Computed values

crystal	space group	method	remark	result
tetragonal SnGeO4	I4_1/amd	r2SCAN	-	volume of the conventional unit cell 274.8 Å³; number of formula units Z 4; volume per atom 11.45 Å³
CaSe2	C2/c	MACE-MPA-0 (machine-learned potential)	doubtful	unit cell volume (12 atoms) 314.0 Å³; volume per atom 26.17 Å³
rhombohedral PbSiAs2	R3m	PET-MAD-S 1.6+D3(BJ) (machine-learned potential)	-	unit-cell volume (hexagonal axes) 349.6 Å³; number of atoms in the cell 12
tetragonal Ba3BeN2Se	P4/mmm	MACE-MPA-0 (machine-learned potential)	-	cell volume V (Z = 1) 182.7 Å³; volume per atom 26.10 Å³
tetragonal copper aluminum ditelluride (CuAlTe2)	I-42d	PET-OMAD-S (machine-learned potential)	-	conventional cell volume 431.6 Å³; number of formula units Z 4
tetragonal MgNi2Si2	I4/mmm	r2SCAN	-	unit cell volume (Z = 2) 138.4 Å³
trigonal selenium	-	PBE	doubtful	cell volume (3 atoms) 88.91 Å³
tetragonal La2Rh5ZnB2	P4/mbm	r2SCAN	-	cell volume V 304.0 Å³; number of atoms in the cell 20